With r2SCAN with spin–orbit coupling, we obtain for orthorhombic CuFeZn4 (No. 65) a MAE/V of 0.38 MJ/m³, an anisotropy field of 2.6 T, a magnetic hardness parameter κ of 1.93, a theoretical maximum energy product of 25 kJ/m³ and a net spin magnetization of 0.36 T.

Calculations on orthorhombic GeTa (No. 71) with r2SCAN yield a N(EF) including spin-orbit coupling of 0.22 per eV per atom.

Calculations on CsRbGd2S4 (P-6m2) with HSE06 yield a computed minimum direct energy gap of 3.19 eV.

Calculations on orthorhombic LaMg6Sr (No. 38) with r2SCAN yield a lightness (L*) of 85, a colour parameter a* of -1, a CIE b* of 10 and a CIELAB chroma of 10.